compound; space group; functional; result
Y₇Cu₂Te₂; Imm2; r2SCAN meta-GGA; "volume of the unit cell 600.4 Å³; number of atoms in the cell 22; volume per atom 27.29 Å³"
Y2Hf2O7; Cmcm; r2SCAN meta-GGA; "unit-cell volume (44 atoms) 553.5 Å³; volume per atom 12.58 Å³"
MgCdSe₂; P3m1; GGA-PBEsol; "unit-cell volume 326.4 Å³; number of formula units Z 3"
LaIr₃Cu₂; P6/mmm; SG4; "unit cell volume 98.22 Å³; number of atoms in the cell 6"
LuH₂Br; R3̄m; MACE-MPA-0+D3(BJ) (machine-learned potential); "unit cell volume (hexagonal axes) 350.0 Å³; number of atoms in the cell 24"
NbCoGe; P63mc; GGA-PBEsol; "volume of the unit cell 85.16 Å³; number of atoms in the cell 6; volume per atom 14.19 Å³"
InGa₂As₃; P3m1; DFT-LDA; "unit cell volume 143.6 Å³; number of atoms in the cell 6"
CuTaO3; C2/m; r2SCAN meta-GGA; "cell volume 548.4 Å³; number of atoms in the cell 40"
Ga₃Al₃N₂As₄; P3m1; DFT-LDA; "unit cell volume 219.4 Å³; number of formula units Z 1; volume per atom 18.28 Å³"
Al₃PAs₂; C222₁; GGA-PBE; "volume of the unit cell 543.6 Å³; number of atoms in the cell 24"
Pb₅ZnSTe₅; P3m1; PBE0; "cell volume V 492.8 Å³; number of atoms in the cell 12"
C22H12Te4; P-1; r2SCAN+rVV10+SOC; unit cell volume (Z = 2) 966.1 Å³